Computed values

Q: What does r2SCAN+rVV10 give for SrAgSb in P63/mmc, #194?
A: The conventional cell volume (6 atoms) is 168.1 Å³.